{"compound": "MgSeS", "space_group": "Cm", "method": "DFT-HSE06", "energy relative to the composition-weighted average of MgSe2 and MgS2 in their R-3m forms [meV atom⁻¹]": 19.89}